We ran r2SCAN + spin-orbit coupling on RbSrVCl6 (space group P312, trigonal) and found that its magnetic polarization J (spin only) is 0.08 T.
When YFe2In (space group Pmma) is calculated with r2SCAN + spin-orbit coupling, the magnetic polarization J (spin only) is 0.70 T.